DFT results

[GGA-PBEsol] V₃Re₄Si in No. 47: volume of the conventional unit cell = 107.5 Å³, number of formula units Z = 1
[r²SCAN] Au₅Si₃ in No. 65: unit cell volume = 601.0 Å³, number of atoms in the cell = 32
[r2SCAN+rVV10] Sn₄SF₆ in No. 146: unit cell volume (hexagonal axes) = 620.7 Å³, number of formula units Z = 3, volume per atom = 18.81 Å³
[HSE] Zn₂ScPd₂ in No. 12: unit cell volume (Z = 2) = 160.9 Å³